DFT results

Crystal & Space group & Case & Method & Result \\
\hline
Ni3MoTe4 (nickel molybdenum telluride) & P-43m & - & DFT (r2SCAN) & Te quadrupolar asymmetry parameter η_Q 0.00 \\
O'3-NaNiO2 & C2/m & double counting: following, bands: r2scan, kelvin: 600, wavelength: 633 & r²SCAN+DMFT at 600 K with a U on the anions, paramagnetic, at long wavelengths & long-wavelength refractive index from DMFT 2.19 \\